Computed values

Crystal, Space group, Method, Result
AlGaIn₂N₄, I4̄, DFT-r2SCAN, unit cell volume 208.7 Å³; number of atoms in the cell 16
ordered Hf₂In₀.₅Al₀.₅, P6̄m2, SOGGA11, volume of the unit cell (6 atoms) 130.7 Å³